Simulation summary

Formula; System; Theory; Cleavage energy [J/m^2]
β-GaS; two-dimensional crystal, 2 layers; PET-MAD-S 1.6+D3(BJ) (machine-learned potential); 0.31